Sr<sub>2</sub>CN<sub>2</sub>Cl<sub>2</sub> in C2/m, No. 12 by PET-OMat-S (machine-learned potential) → unit cell volume 304.2 Å³, number of formula units Z 2
CoNiIn2 in P4/mmm by MACE-MPA-0 (machine-learned potential) → unit cell volume 61.80 Å³, number of atoms in the cell 4
diamond-cubic germanium in Fd-3m, No. 227 by DFT (PBE) → unit cell volume 191.1 Å³, number of atoms in the cell 8, volume per atom 23.88 Å³
ReSn7Zn8Cu8Ag8Se32 in I-4, tetragonal by r2SCAN+rVV10 → unit cell volume (128 atoms) 3082 Å³
SnBiSbTe<sub>4</sub> in R3m, No. 160 by DFT (LDA) → unit cell volume (hexagonal axes) 669.3 Å³, number of formula units Z 3, volume per atom 31.87 Å³
La2In in Pnma by DFT (PBEsol) → unit cell volume 373.4 Å³, number of atoms in the cell 12, volume per atom 31.12 Å³
Nb3Co2Cu in P4/mmm by DFT (LDA) → unit cell volume 82.44 Å³, number of formula units Z 1
ScNi<sub>5</sub> in P6/mmm, No. 191 by CHGNet 0.3.0 (machine-learned potential) → unit cell volume (Z = 1) 76.69 Å³
Ta<sub>2</sub>InC in R3m, No. 160 by PET-OMat-S (machine-learned potential) → unit cell volume (hexagonal axes) 189.2 Å³, number of atoms in the cell 12, volume per atom 15.77 Å³
NaMgAgF<sub>6</sub> in P312, No. 149 by DFT (PBEsol) → unit cell volume 121.4 Å³, number of atoms in the cell 9
wurtzite cadmium telluride by SevenNet-l3i5 (machine-learned potential) → unit cell volume 145.6 Å³, number of atoms in the cell 4
ZrNbGe in I4/mmm, No. 139 by DFT (r2SCAN) → unit cell volume 223.4 Å³, number of atoms in the cell 12, volume per atom 18.62 Å³
NiAs-type chromium monotelluride by DFT (PBEsol) → unit cell volume 84.17 Å³, number of formula units Z 2, volume per atom 21.04 Å³
Sc<sub>3</sub>In<sub>2</sub>AlN<sub>6</sub> in P-3m1, No. 164 by DFT (r2SCAN) → unit cell volume (12 atoms) 135.4 Å³
ordered InTe<sub>0.125</sub>S<sub>0.25</sub>Se<sub>0.625</sub> in Pm, No. 6 by r2SCAN+D3(BJ) → unit cell volume (16 atoms) 474.2 Å³
B20 RuGe in P213 by vdW-DF2 → unit cell volume 130.3 Å³, number of formula units Z 4, volume per atom 16.29 Å³
AlTi<sub>4</sub>Si<sub>2</sub>N<sub>8</sub> in R3m, No. 160 by DFT (r2SCAN) → unit cell volume (hexagonal axes) 449.1 Å³, number of atoms in the cell 45
YSc<sub>2</sub>InN<sub>4</sub> in P4mm, No. 99 by PET-OMAD-S+D3(BJ) (machine-learned potential) → unit cell volume (Z = 1) 96.51 Å³
ordered Al<sub>0.5</sub>Ga<sub>0.5</sub>Cl<sub>3</sub> in C2, No. 5 by PBEsol+D3 → unit cell volume (16 atoms) 346.1 Å³
BiTaSe<sub>4</sub> in Cm, No. 8 by PBE+D3(BJ) → unit cell volume (Z = 2) 301.1 Å³
GaAlAsBi in R3m, No. 160 by PBE+D3(BJ) → unit cell volume (hexagonal axes) 332.3 Å³, number of formula units Z 3
Ba2Ag6SnPb in Amm2 by SevenNet-0 (machine-learned potential) → unit cell volume 546.4 Å³, number of atoms in the cell 20, volume per atom 27.32 Å³
Sc2ZnB2 in Cmmm, orthorhombic by DFT (r2SCAN) → unit cell volume (Z = 2) 134.2 Å³, volume per atom 13.42 Å³
Ge2Si5C5 in Cm by MACE-MPA-0 (machine-learned potential) (remark: doubtful: it relaxed to a cell whose proportions differ from the given one's by over 8%) → unit cell volume (24 atoms) 303.8 Å³
Ti2CuAl5 in P4/mmm by DFT (r2SCAN) → unit cell volume 119.6 Å³, number of atoms in the cell 8
GaSnF<sub>7</sub> in Imma, No. 74 by DFT (r2SCAN) → unit cell volume (Z = 4) 534.2 Å³
Sc5Pt4In in P4/mmm by MS-B86bl → unit cell volume 188.2 Å³, number of atoms in the cell 10, volume per atom 18.82 Å³
Sc<sub>6</sub>Ir<sub>3</sub>Ni<sub>2</sub>Pd in Cmmm, No. 65 by DFT (r2SCAN) → unit cell volume (24 atoms) 395.9 Å³, volume per atom 16.49 Å³
TaAs in Fm-3m by DFT (r2SCAN) → unit cell volume 144.1 Å³, number of atoms in the cell 8
SrCuAs in P6<sub>3</sub>/mmc, No. 194 by DFT (r2SCAN) → unit cell volume (6 atoms) 133.8 Å³
KYIn<sub>2</sub>I<sub>6</sub> in R3, No. 146 by DFT (r2SCAN) → unit cell volume (hexagonal axes) 1402 Å³, number of formula units Z 3
Hf<sub>4</sub>CuC<sub>2</sub> in Cmcm, No. 63 by DFT (r2SCAN) → unit cell volume 429.8 Å³, number of formula units Z 4